Q: What does PET-OMat-S (machine-learned potential) give for TiIrGa$_{5}$ [No. 123]?
A: The min. optical phonon freq. at Γ (imag. as negative) is 89.48 cm^-1.

Q: What does r²SCAN+rVV10 give for C$_{12}$H$_{8}$MnN$_{2}$O$_{4}$ [No. 15]?
A: The per-atom electron population of the occupied N(2p) states is 3.2, the VBM-referenced center of mass of the occupied N 2p partial DOS is -5.01 eV, the per-atom electron population of the occupied H(1s) states is 0.6, the VBM-referenced center of mass of the occupied H 1s partial DOS is -6.84 eV, the per-atom electron population of the occupied Mn(3d) states is 5.2 and the VBM-referenced center of mass of the occupied Mn 3d partial DOS is -1.55 eV.

Q: What does r2SCAN give for AgZnSn [No. 139]?
A: The ω$_{p}$ is 7.08 eV, the rms electron group velocity at E$_{F}$ is 11.9 ×10⁵ m/s, the ρ$_{0}$ × λ is 12.7 ×10⁻¹⁶ Ω m², the lowest Drude plasma frequency is 6.31 eV, the largest principal value of ω$_{p}$ is 7.43 eV and the ρ$_{0λ}$ along the best axis is 11.6 ×10⁻¹⁶ Ω m².

Q: What does r²SCAN+U give for FeSb$_{3}$(PO$_{4}$)$_{6}$ [No. 146]?
A: The 15 component of the elastic stiffness tensor in Voigt notation is 3.2 GPa.

Q: What does PBEsol give for Hf$_{4}$ZrCu [No. 123] (remark: without LO-TO splitting)?
A: The highest-frequency Γ mode without LO–TO splitting is 155 cm^-1.

Q: What does r2SCAN give for Mg4ZnIn7 [P-3m1]?
A: The shear modulus is 14.2 GPa, the E is 38.8 GPa, the negative ratio of transverse to axial strain is 0.36, the mass density is 5.76 g cm⁻³, the bulk modulus under hydrostatic loading is 46.9 GPa and the Ranganathan–Ostoja-Starzewski anisotropy index is 0.68.

Q: What does MS1 give for YLuN$_{2}$ [No. 164] (at a pressure of 4 GPa)?
A: The V/N is 14 A^3/atom.

Q: What does r²SCAN with HSE06 band edges give for Ce on Ga's site in CuAu-ordered Ga2AsP [P-4m2]?
A: The ZPL (e⁻ capture at q = +1) is 1.59 eV, the relaxation energy E$_{rel}$ (electron capture, initial charge +1) is 0.19 eV, the average phonon energy for electron capture in charge state +1 is 20 meV, the lower bound on the Huang–Rhys factor S for electron capture in charge state +1 is 9.7, the classical energy barrier to non-radiative electron capture by the defect in charge state +1 is 2.49 eV and the free-to-bound emission peak (radiative electron capture, initial q = +1) is 1.39 eV.

Task: estimate the r²SCAN+rVV10 with HSE06 band edges result for P on S's site in CsCuS4 [P212121] (site 4a at 0.15 0.36 0.85).
Answer: 0–0 transition energy for hole capture starting from charge state -1 1.53 eV, relaxation energy E$_{rel}$ (hole capture, initial charge -1) 0.31 eV, ⟨ħω⟩ (h⁺ capture, initial q = -1) 28 meV, lower-bound estimate of the Huang–Rhys parameter S for hole trapping in charge state -1 11.2, classical barrier ΔE$_{b}$ for non-radiative hole capture in the -1 charge state 1.20 eV and PL peak position for radiative hole capture by the -1 charge state 1.22 eV

Q: What does PBEsol give for SrPbF6 [R-3] (remark: doubtful: two programs disagree under PBEsol)?
A: The static relative permittivity is 18.

Task: estimate the r²SCAN+rVV10 result for LiBNH5 [Pbca].
Answer: V/N 7 A^3/atom

Q: What does r²SCAN+U and HSE06 give for V2OF5 [P1]?
A: The optical dielectric constant is 3.05, the ionic dielectric constant ε$_{ion}$ is 4.26, the optical refractive index is 1.75, the birefringence magnitude is 0.363, the optical reflectivity at photon energies below E$_{g}$ is 0.074 and the electronic part of the polarisability (α$_{el}$) is 9.71 Å³ per formula unit.

Task: estimate the r²SCAN and HSE06 result for Ba2CaCu2ZnO6 [P4/mmm].
Answer: static relative permittivity 11

Q: What does EAM (force field) give for NiPt [No. 166] ((10$\bar{1}$0) in-plane biaxial strain of +2.25%, no out-of-plane cell relaxation) (remark: without LO-TO splitting)?
A: The highest-frequency Γ mode without LO–TO splitting is 230 cm^-1.

Q: What does r2SCAN give for Mg$_{14}$GaSi [No. 38]?
A: The NN Mg–Ga separation is 2.95 Å, the NN Mg–Si separation is 2.95 Å and the first-neighbor distance r(Mg–Mg) is 3.03 Å.

Task: estimate the r2SCAN result for PbSi$_{7}$C$_{2}$Ge$_{6}$ [No. 44] (uniaxially strained by -0.8% along [001]).
Answer: min. optical phonon freq. at Γ (imag. as negative) 32.14 cm^-1